Calculated properties

According to r2SCAN+rVV10, monoclinic YBr₄O(ClO₂) (space group Pc) has a magnetic moment of 0.00 μB/formula unit.

According to DFT (r2SCAN), orthorhombic Fe₃CoPtNi₇ (space group Pmmm) (remark: another spin order may be lower) has a M_tot per f.u. of 16.66 μB.

According to r2SCAN+D3(BJ)-ATM, cubic K₂VBr₆ (space group Fm-3m) (remark: another spin order may be lower) has a net magnetic moment of 1.00 μB/formula unit.

According to DFT-PBEsol, MgNiO2 (space group Pmmm) has a net moment per formula unit of 0.00 μB.

At the DFT (r2SCAN) level, LuNiSi3 (space group I4mm) shows a magnetic moment per formula unit of 0.00 μB.

At the r2SCAN+rVV10 level, GaGe2As (space group I-42d) shows a total magnetic moment of 0.00 μB/formula unit.

According to r2SCAN+rVV10, antifluorite Na₂Se has a total magnetic moment of 0.00 μB per formula unit.

At the r2SCAN+U+rVV10 level, rhombohedral AlMoCl₆ (space group R-3) shows a magnetic moment of 0.00 μB/formula unit.

At the r2SCAN+U level, rhombohedral SrLaNiFeO₆ (space group R3) shows a magnetic moment of 5.0 μB/formula unit.

At the r2SCAN+rVV10 level, monoclinic Cr₂MnAs₂ (space group C2/m) shows a total magnetic moment of 0.00 μB per formula unit.

At the DFT (r2SCAN) level, LiRhBi (space group P4/nmm) shows a net magnetic moment of 0.00 μB/formula unit.

At the DFT (r2SCAN) level, tetragonal BaSr₂Cu₃O₆ (space group P4/mmm) shows a net magnetic moment of 0.00 μB per formula unit.

According to PBEsol+SOC, rhombohedral Na₃CrH₆ (space group R-3) has a total magnetic moment of 3.0 μB per formula unit.

At the DFT-PBEsol level, FeCoPd (space group Imm2) (remark: another spin order may be lower) shows a net moment of 4.78 μB/formula unit.

According to LDA+SOC, FePdPt2 (space group P4/mmm) (remark: other calculations of this phase find no net moment) has a total magnetic moment of 4.04 μB per formula unit.

At the vdW-DF-C09 level, VTe3 (space group P21/m) (remark: other calculations of this phase find no net moment) shows a total spin moment per formula unit of 0.54 μB.

According to r2SCAN+U, monoclinic CrMoO₄ (space group P2₁/c) has a magnetic moment per formula unit of 4.00 μB.

At the DFT (r2SCAN) level, tetragonal HfTiTl₂ (space group I4/mmm) shows a total spin moment of 0.00 μB/formula unit.

At the r2SCAN+U level, monoclinic BaMoF₇ (space group P2₁/c) shows a magnetic moment per formula unit of 1.00 μB.

At the DFT (r2SCAN) level, tetragonal Mg₂MnPd₉ (space group P4/mmm) shows a magnetic moment of 0.00 μB/formula unit.

At the HSEsol level, hexagonal Ni₂P (space group P-62m) shows a total magnetic moment of 0.00 μB per formula unit.

According to DFT (r2SCAN), hexagonal KSrAs (space group P-62m) has a total spin moment of 0.00 μB per formula unit.

According to DFT (r2SCAN), LT-ZrMo₂O₈ has a total spin moment of 0.00 μB/formula unit.

According to DFT-PBEsol, MgCdCu2O4 (space group Pm) (remark: another spin order may be lower) has a magnetic moment of 1.22 μB/formula unit.

According to r2SCAN+rVV10, Cs2RbVTe4 (space group Pnma) has a total magnetic moment of 0.00 μB per formula unit.

At the DFT-PBEsol level, monoclinic V₃WO₈ (space group P2/m) (remark: another spin order may be lower) shows a net magnetic moment of 4.16 μB per formula unit.

According to DFT (r2SCAN), NaRh2NbO6 (space group C2/m) has a magnetic moment of 0.00 μB/formula unit.

At the DFT (r2SCAN) level, Na2Pb2Te3 (space group R-3m) shows a net magnetic moment of 0.00 μB/formula unit.

According to DFT (r2SCAN), orthorhombic BaPaTaO₆ (space group Pna2₁) has a net magnetic moment of 0.00 μB per formula unit.

At the DFT (r2SCAN) level, tetragonal Pt₂CoGa (space group I4/mmm) shows a net magnetic moment of 2.19 μB per formula unit.

At the r2SCAN+U level, FeO(OH) (space group Cc) shows a net moment per formula unit of 0.00 μB.

According to r2SCAN+rVV10, tetragonal Cu₄SnS₄ (space group I-42m) has a total magnetic moment of 0.00 μB/formula unit.